Calculated properties

Within r2SCAN+U and HSE06, BaFeTeO6 (P312) is found to have a maximum e_33 over all directions of 0.52 C/m², a max. longitudinal piezo coefficient d of 8.4 pC/N, a highest piezoelectric d constant for shear deformation of 19.3 pC/N, a magnitude of the hydrostatic piezoelectric strain constant of 0.0 pC/N, a max. longitudinal piezo voltage constant g of 57.3 mV m/N and a maximum thickness-mode electromechanical coupling coefficient k_t² of 1.1 %.
Within r²SCAN, Ag2PbGeS4 (Ama2) is found to have a maximum e_33 over all directions of 1.74 C/m², a max. longitudinal piezo coefficient d of 50.9 pC/N, a highest piezoelectric d constant for shear deformation of 113 pC/N, a magnitude of the hydrostatic piezoelectric strain constant of 41.7 pC/N, a max. longitudinal piezo voltage constant g of 150 mV m/N and a maximum thickness-mode electromechanical coupling coefficient k_t² of 23.5 %.